Simulation summary

r²SCAN gives a neutral missing Ti atom in TiV2Ru (Immm) (Ti-rich) a formation energy of 4.0 eV.
r²SCAN gives Zr2Zn2GaSn (P-6m2) a c-axis resistivity–mean free path product of 9.261 10⁻¹⁶ Ω m².
HSE06+BSE gives SF6 (Im-3m) (at 8 GPa) a binding energy E_b of the lowest-energy direct exciton of 4.004 eV, an optical gap (lowest bright exciton) of 7.450 eV and a refractive index at 589 nm including excitonic effects of 1.456.
r²SCAN gives the (01-12) surface of Li6MgGa2 (R-3m) a surface energy per unit area of 0.7 J m⁻².
r²SCAN gives LiRu6P4 (P-6m2) a ΔH_f of -0.6 eV per atom.
As measured, TiFe (Pm-3m) has a Debye temperature of 529 K (CsCl type, Mossbauer lattice temperature from 78-295 K slope, bare Fe atom mass assumed, 57Fe Mossbauer recoil-free fraction). vdW-DF2 gives B2 TiFe a v_L of 6.77 km s⁻¹, a transverse sound velocity v_t of 3.71 km s⁻¹ and a Debye temperature θ_D of 513 K.
r2SCAN+rVV10 gives P6_3/mmc Ta2AlC(0001) on a Fm-3m CaS(100) substrate a shortest interatomic distance across the interface of 2.59 Å and a dipole potential step across the interface of 3.02 eV.
r2SCAN+rVV10 with HSE06 band edges predicts that Pm-3m RbGeI3(100) contacted by Cmcm ZrSi2(010) (remark: this method failed a lab check: a barrier's change between two metals on one substrate) has an electron Schottky barrier of 0.796 eV and a hole Schottky barrier of -0.438 eV.
r²SCAN gives Bi5Cu2O12 (C2/m) a net magnetization of 0.3 Bohr magnetons per atom.
LDA predicts that hcp Ru (P6_3/mmc) (-1.5% uniaxial deformation along [0001]) has a frequency of the lowest Γ-point optical mode (negative values denote imaginary frequencies) of 210.9 cm^-1.
r2SCAN+rVV10 with HSE06 band edges gives a film of F-43m AlAs(100) on P4_2/mnm MgF2(100) a ΔE_v (film relative to the substrate) of 6.18 eV and a ΔE_c (film relative to the substrate) of -1.47 eV.
HSE06 predicts that BaPtS2 (Cmcm) has a calculated bandgap of 0.9 eV.
r2SCAN+rVV10 predicts that the (111) surface of Cu2SO4 (Fddd) (outermost layer Cu, subsurface O) has a half the trace of the surface stress tensor (tensile positive) of -0.3 N/m.
r2SCAN+U and HSE06 gives ZrTaVO6 (P4_2nm) a high-frequency dielectric constant ε_∞ of 4.77, an ionic contribution to the dielectric constant of 31.6, a refractive index (RI) of 2.19, a linear birefringence of 0.093, a normal-incidence reflectivity from ε_∞ of 0.138 and an electronic polarizability of 14.0 Å³ per formula unit.
r²SCAN gives ZnIn2Ga3 (Cm) a DOS at E_F of 0.31 per eV per atom.
r²SCAN predicts that BiMg2SbO6 (R3) (remark: signs depend on the cell's orientation) has an ionic Pockels tensor component r33^ion of -1.72 pm/V, an ionic Pockels tensor component r51^ion of -1.64 pm/V, an ionic Pockels tensor component r11^ion of -1.26 pm/V, an ionic Pockels tensor component r41^ion of 0.92 pm/V, an ionic Pockels tensor component r13^ion of 0.72 pm/V and an ionic Pockels tensor component r22^ion of -0.54 pm/V.